layered perovskite Sr2RuO4 in I4/mmm / r2SCAN / total magnetic moment 2.00 μB per formula unit
RbNa$_{2}$MoF$_{6}$ in Pnnm / r2SCAN+U / magnetic moment 3.0 μB/formula unit
Ti5N6 in C2/m / r2SCAN / magnetic moment per formula unit 0.00 μB
Ba3Ta2O7 in I4/mmm / r2SCAN / magnetic moment 0.00 μB per formula unit
tantalum oxyphosphate (TaO(PO$_{4}$)) in Imm2 / r2SCAN / magnetic moment 0.00 μB/formula unit
RbP$_{2}$N$_{3}$Se in P2$_{1}$ / r2SCAN+rVV10 / magnetic moment per formula unit 0.00 μB
Cr$_{2}$MoFe in R-3m / LDA / magnetic moment 0.00 μB per formula unit
Sc$_{3}$Co$_{2}$Ru in P4/mmm / r2SCAN / magnetic moment 0.00 μB/formula unit
MnRh$_{2}$Al in Fm-3m / LDA (remark: other calculations of this phase find no net moment) / net moment 4.03 μB per formula unit
Cr$_{5}$Co$_{3}$ in Cmmm / PBEsol (remark: another spin order may be lower) / net moment 1.42 μB/formula unit
K$_{5}$LiO$_{2}$S in P4/mmm / r2SCAN+rVV10 / total spin moment per formula unit 0.00 μB
MgNiF$_{6}$ in R-3 / r2SCAN+rVV10 / total spin moment 0.00 μB/formula unit
Ni$_{12}$Zn$_{3}$Al in P4/mmm / r2SCAN / magnetic moment 5.30 μB per formula unit
Sc$_{2}$CoVO$_{6}$ in R3 / HSE06 (remark: doubtful; another spin order may be lower) / total spin moment 2.0 μB per formula unit
Nb$_{3}$CrC$_{4}$ in Pm-3m / r2SCAN (remark: another spin order may be lower) / magnetic moment 2.3 μB per formula unit
CoNiSi in Pnma / r2SCAN (remark: the magnetic order is undecided) / magnetic moment 0.00 μB per formula unit
Co4Ni in R-3m / r2SCAN / magnetic moment per formula unit 7.89 μB
Eu5Ga2B8 in P4/mbm / PBE+U (remark: another spin order may be lower) / net magnetic moment 36.5 μB per formula unit
ZrAg4As3 in Cmcm / r2SCAN+rVV10 / total magnetic moment per formula unit 0.00 μB
K2NiF4-type cesium tetrachlorocadmate / HSEsol / magnetic moment 0.00 μB/formula unit
K$_{4}$Au$_{2}$O in I4/mmm / r2SCAN / total magnetic moment per formula unit 0.00 μB
Mo$_{2}$VSe$_{6}$ in C2/m / optB88-vdW / magnetic moment 0.40 μB/formula unit
La2Rh3Cd in P-3m1 / PBE / total magnetic moment 0.00 μB/formula unit
Cu$_{2}$Ge$_{3}$O$_{8}$ in C2/m / r2SCAN+U / total spin moment 0.00 μB/formula unit